Crystal  Theory  Remark  Result
arsenene on Bi2Te2Se  r²SCAN+rVV10 with HSE06 band edges  this method failed a lab check: barrier for holes  valence-band edge of Bi2Te2Se above that of arsenene 0.0565 eV
GaTe/HfNCl van der Waals heterostructure  r²SCAN+rVV10 with HSE06 band edges  this method failed a lab check: barrier for holes  valence-band edge of HfNCl above that of GaTe -1.888 eV
PtTeS/arsenene van der Waals heterostructure  r²SCAN+rVV10 with HSE06 band edges  this method failed a lab check: barrier for holes  valence-band edge of arsenene above that of PtTeS 0.468 eV
BiOI/GaS van der Waals heterostructure  r²SCAN+rVV10 with HSE06 band edges  this method failed a lab check: barrier for holes  valence-band edge of GaS above that of BiOI -0.0339 eV